DFT results

## YSeCl in Pmmn
rev-vdW-DF2 results
calculated band gap: 2.19 eV

## Ag2HgSnSe2S2 in C2
G0W0 with spin-orbit coupling results
calculated band gap: 0.51 eV

## Zr4InPN2 in P-6m2
DFT (r2SCAN) results
calculated band gap: 0.00 eV

## Eu3S4 in I-43d
r2SCAN0 results
calculated band gap: 0.32 eV
lab value: optical gap = 1.7 eV (Th3P4 type, optical absorption edge)